DFT results

At the HSE06 with spin–orbit coupling level, holes in Zr3Pd4As4 (Pm) shows a thermoelectric power (TEP) at 600 K with doping of 1e+18 per cubic centimetre of -4 uV/K, a thermoelectric power (TEP) at 600 K with doping of 1e+19 per cubic centimetre of -4 uV/K, a thermoelectric power (TEP) at 600 K with doping of 1e+20 per cubic centimetre of -1 uV/K and a thermoelectric power (TEP) at 600 K with doping of 1e+21 per cubic centimetre of 28 uV/K.
At the r2SCAN+U level, CaCoF6Sr (P-31c, no. 163) shows a net spin moment of 0.33 μ_B/atom.
According to rVV10, Br4HgV (C2/m, no. 12) (remark: not the ground state) has a bulk modulus B_0 of 24 GPa.
According to DFT (r2SCAN), GaScZn2 (Cmcm, no. 63) has a plasma frequency ω_p of 3.36 eV, a square root of the mean-square Fermi velocity of 3.98 ×10⁵ m/s, a ρ·λ of 19.1 ×10⁻¹⁶ Ω m², a lowest plasma frequency ω_p of 2.16 eV, a Drude plasma energy (maximum over directions) of 4.28 eV and a resistivity scaling figure of merit ρλ for the best axis of 12.8 ×10⁻¹⁶ Ω m².
According to DFT (r2SCAN), Nb5MnRu10B4 (P4/m) has a volume of 13.0 Å3/atom.
At the r2SCAN+U+rVV10 level, Na2InVBr6 (P1) shows an E_f of -1.23 eV/atom.
According to DFT (r2SCAN), Pt3SbY (I4mm, no. 107) has an Y 4d partial density of states at the Fermi level per eV per Y atom of 0.36, a Pt 5d partial density of states at the Fermi level per eV per Pt atom of 0.28, a Sb 5s partial density of states at the Fermi level per eV per Sb atom of 0.040 and a Sb 5p partial density of states at the Fermi level per eV per Sb atom of 0.46.
According to PET-OMAD-S (machine-learned potential), AlGa3InSb5 (R3m, no. 160) has a bulk modulus B_0 of 47 GPa.
At the DFT (r2SCAN) level, the (110) facet of Mo3W (Fm-3m, no. 225) shows an electron work function of 4.63 eV.
At the HSE06 with spin–orbit coupling level, electrons in Ba3Mg2Cu2P4 (P-3m1) shows a maximum S²σ/τ at room temperature of 10 ×10¹⁰ W/(m K² s), a maximum S²σ/τ at 600 K of 32 ×10¹⁰ W/(m K² s) and a maximum S²σ/τ at 900 K of 59 ×10¹⁰ W/(m K² s).
According to r2SCAN+rVV10, PtGeS3 (C2/m) has a rigidity modulus of 15.1 GPa, an elastic modulus of 39.0 GPa, a negative ratio of transverse to axial strain of 0.29, a ρ_calc of 5.60 g/cm³, a bulk modulus of elasticity of 23.9 GPa and a universal anisotropy index A^U of 6.0.
According to DFT (r2SCAN), Al3Mg3PdSi2 (P-62m, no. 189) has a number of electrons in occupied 4d states per Pd atom of 9.4, an occupied Pd 4d band centre relative to E_F of -4.21 eV, a number of electrons in occupied 3p states per Al atom of 2.5, an occupied Al 3p band centre relative to E_F of -3.91 eV, a number of electrons in occupied 3p states per Si atom of 3.7 and an occupied Si 3p band centre relative to E_F of -3.03 eV.
At the DFT (r2SCAN) level, Co3Cr2Zn (P4/mmm, no. 123) shows a mean interband ε″ (800–2500 nm) of 35.
According to DFT (r2SCAN), Ca2Ga4InPt3 (P-4m2, no. 115) has a real part of the dielectric constant at a wavelength of 633 nm of -11 and an imaginary dielectric function ε_2(633 nm) of 13.
According to DFT (LDA), the neutral potassium self-interstitial in Cl6K2MnNa (I4/m, no. 87) (cell size N_atoms = 30) has a total spin moment m_s of the cell of 13 μB and a maximum local spin moment of 4.499 μB.
According to DFT (r2SCAN), the (110) facet of MoV (P4/nmm, no. 129) (10.8 Å thick) has an average nearest-neighbor distance of 2.573 Å, a distance between the top and bottom atomic planes of the slab of 8.634 Å and a shortest interatomic distance of 2.527 Å.